Computed values

## SeSnY₂ in I4₁/amd
r2SCAN+rVV10 results
formation energy: -1.50 eV/atom

## α-O₃SiSr, Si self-interstitial
r2SCAN with HSE06 band edges results
remark: further charges may be stable
transition level above valence band (+4/+2): 2.62 eV
transition level below conduction band (+4/+2): 3.79 eV
transition level above valence band (+2/+1): 4.44 eV
transition level below conduction band (+2/+1): 1.98 eV
transition level above valence band (+1/0): 4.80 eV
transition level below conduction band (+1/0): 1.62 eV

## Ba₂Bi₂In₃, (100)-oriented film, about 12 Å thick (on the ordered crystal's own axes), with Pb for the outermost Bi
HSE06 results
remark: doubtful
work function: 2.99 eV

## GeNb₂ in I4/mcm
r2SCAN with the coupling to phonons results
Sommerfeld coefficient γ in r2SCAN: 8.14 mJ/(mol K²)